Calculated properties

compound, space group, system, functional, remark, result
Ni5Cu3In4, "P2/m, no. 10", "Al_{In} (next to 3 Cu and 7 Ni), 1 in 8", r2SCAN+rVV10, -, substitution energy E_sub -1.07 eV
In3Al3PAs5, "P1, no. 1", "As_{In}^0 (site 2 of 3), 36-atom cell, from the pure elements", HSE06, doubtful: it includes the strain energy of another functional's geometry, E_form 2.15 eV
pyrochlore-type In2Si2O7, -, +5.4% shear strain between [001] and [110], r2SCAN, doubtful, hole effective mass (harmonic mean over directions) 1.686 m₀
Sc2Mg2Ag, "I4/mmm, no. 139", -, r2SCAN, -, average partial charge on scandium by Bader partitioning 1.26 e; average partial charge on magnesium by Bader partitioning -0.34 e; average partial charge on silver by Bader partitioning -1.85 e